DFT results

compound, space group, method, volume of the unit cell (Z = 2) [Å³]
Al3Cu, Cmmm, PET-OMAD-S (machine-learned potential), 117.4